Al2O3 [Pbcn], O vacancy, site 4c at 0 0.95 0.25 / r2SCAN with HSE06 band edges (remark: further charges may be stable) / number of unpaired electrons in the +2 charge state 0.00 / number of unpaired electrons in the +1 charge state 1 / number of unpaired electrons in the 0 charge state 0.00
Hf2ON2 [I4/mmm], N self-interstitial (N(i)) / r2SCAN with HSE06 band edges (remark: further charges may be stable) / number of unpaired electrons in the +3 charge state 0.00 / number of unpaired electrons in the +1 charge state 0.00 / number of unpaired electrons in the 0 charge state 1 / number of unpaired electrons in the -1 charge state 0.00
wurtzite AlN [P63mc], As on N's site / r2SCAN with HSE06 band edges / number of unpaired electrons in the +2 charge state 2 / number of unpaired electrons in the +1 charge state 1 / number of unpaired electrons in the 0 charge state 0.00
AgGaP2Se6 [P-31c], I at the Se position (ISe) / r2SCAN+rVV10 with HSE06 band edges / number of unpaired electrons in the +1 charge state 0.00 / number of unpaired electrons in the 0 charge state 1 / number of unpaired electrons in the -1 charge state 0.00
Cu2MoS4 [P-42m], S vacancy / r2SCAN+rVV10 with HSE06 band edges / number of unpaired electrons in the +1 charge state 1 / number of unpaired electrons in the 0 charge state 0.00
ordered Mg0.8Zn0.2Se [R3m], Li at the Mg position (LiMg), Wyckoff site 3a, x = 0, y = 0, z = 0.2 / r2SCAN+rVV10 with HSE06 band edges (remark: further charges may be stable) / number of unpaired electrons in the 0 charge state 1 / number of unpaired electrons in the -1 charge state 0.00
Ti2Ni2AlBi [I-42d], O on Bi's site / r2SCAN with HSE06 band edges / number of unpaired electrons in the +1 charge state 0.00 / number of unpaired electrons in the 0 charge state 1 / number of unpaired electrons in the -1 charge state 0.00 / number of unpaired electrons in the -2 charge state 1
beta-SbO2 [C2/c], F at the O position (FO), on the 8f position with (x, y, z) = (0.19, 0.45, 0.68) / r2SCAN with HSE06 band edges / number of unpaired electrons in the +1 charge state 0.00 / number of unpaired electrons in the 0 charge state 1 / number of unpaired electrons in the -1 charge state 0.00
Rb3Tl2I5 [C2/m], Ba on Rb's site, site 4i at 0.2 0 0.8 / r2SCAN+rVV10 with HSE06 band edges (remark: further charges may be stable) / number of unpaired electrons in the +1 charge state 0.00 / number of unpaired electrons in the 0 charge state 1
ordered CdSiAs0.5P1.5 [C2], Ce at the Cd position (CeCd) / r2SCAN with HSE06 band edges / number of unpaired electrons in the +1 charge state 1 / number of unpaired electrons in the 0 charge state 2
Sr2MgUO6 [P2_1/c], O-site vacancy (VO), 4e Wyckoff site, (x, y, z) = (0.18, 0.21, 0.46) / r2SCAN with HSE06 band edges (remark: further charges may be stable) / number of unpaired electrons in the +2 charge state 0.00 / number of unpaired electrons in the +1 charge state 1
β-Li3PO4 [Pmn21], Mn on Li's site, site 4b at 0.25 0.33 0.5 / r2SCAN with HSE06 band edges (remark: further charges may be stable) / number of unpaired electrons in the +2 charge state 4 / number of unpaired electrons in the +1 charge state 5 / number of unpaired electrons in the -1 charge state 5 / number of unpaired electrons in the -2 charge state 4